First-principles data

When Fe4O3F5 in No. 44 is calculated with r2SCAN+U shifted to the HSE06 gap, the calculated blueshift of the absorption onset from the bandgap is 0.01 eV, the direct absorption onset at α = 10 μm⁻¹ is 1.58 eV, the direct absorption coefficient at 589 nm is 0.10 per μm and the limiting efficiency of a 0.5-micrometre-thick solar cell based on the direct absorption spectrum is 15.2 %.

When La2NpPuN6 in No. 14 is calculated with r2SCAN shifted to the HSE06 gap, the calculated blueshift of the absorption onset from the bandgap is 0.14 eV, the direct absorption onset at α = 10 μm⁻¹ is 2.60 eV, the direct absorption coefficient at 589 nm is 0.27 per μm and the limiting efficiency of a 0.5-micrometre-thick solar cell based on the direct absorption spectrum is 18.0 %.

We ran r2SCAN+rVV10 shifted to the HSE06 gap on Bi4SnSe7 in No. 164 and found that its calculated blueshift of the absorption onset from the bandgap is 0.38 eV, its direct absorption onset at α = 10 μm⁻¹ is 1.56 eV, its direct absorption coefficient at 589 nm is 29 per μm and its limiting efficiency of a 0.5-micrometre-thick solar cell based on the direct absorption spectrum is 19.5 %.

When CaPaWO6 in No. 163 is calculated with r2SCAN shifted to the HSE06 gap, the calculated blueshift of the absorption onset from the bandgap is 0.04 eV, the direct absorption onset at α = 10 μm⁻¹ is 1.64 eV, the direct absorption coefficient at 589 nm is 2.3 per μm and the limiting efficiency of a 0.5-micrometre-thick solar cell based on the direct absorption spectrum is 27.4 %.